Computed values

* Sc$_6$AuZn$_3$ (P2$_1$/m): r²SCAN density of states at the Fermi level 0.62 per eV per atom
* Mg$_4$Pd$_2$In$_3$ (C2/m): r²SCAN density of states at the Fermi level 0.25 per eV per atom
* Ca$_2$Cu$_6$Ge$_5$ (I4/mmm): r²SCAN density of states at the Fermi level 0.32 per eV per atom
* YAuSi (Pmmm): r²SCAN density of states at the Fermi level 0.37 per eV per atom
* Ni$_2$B (dinickel boride) (Pnma): r²SCAN density of states at the Fermi level 0.56 per eV per atom
* Y5Bi4Se (I4/m): r2SCAN+rVV10 density of states at the Fermi level 0.23 per eV per atom
* CaCuGa$_2$Al (I$\bar{4}$m2): r²SCAN density of states at the Fermi level 0.36 per eV per atom
* Mg$_2$Ir$_3$Zn$_6$ (C2/m): r²SCAN density of states at the Fermi level 0.37 per eV per atom
* CrCoP (P$\bar{6}$2m): r²SCAN density of states at the Fermi level 0.68 per eV per atom
* Ti$_6$WZn$_5$ (Cmmm): r²SCAN density of states at the Fermi level 0.72 per eV per atom
* GdOs$_2$ (P6$_3$/mmc): r²SCAN density of states at the Fermi level 0.88 per eV per atom
* SrIr$_2$Al$_2$ (I4/mmm): r²SCAN density of states at the Fermi level 0.43 per eV per atom
* Ba$_5$SrZn$_6$ (Cmmm): r²SCAN density of states at the Fermi level 0.68 per eV per atom
* Hg$_3$Bi$_4$Sb$_2$ (P$\bar{1}$): r2SCAN+rVV10 density of states at the Fermi level 0.29 per eV per atom
* RbLi4Ag3F12 (Im-3): r²SCAN density of states at the Fermi level 0.76 per eV per atom
* SmMn$_7$O$_{12}$ (Im$\bar{3}$): r2SCAN+U density of states at the Fermi level 0.15 per eV per atom